{"formula": "orthorhombic Cs2LiLuSb2", "sg": "#72", "xc": "r²SCAN+rVV10", "unit-cell volume [Å³]": 908.4, "number of atoms in the cell": 24}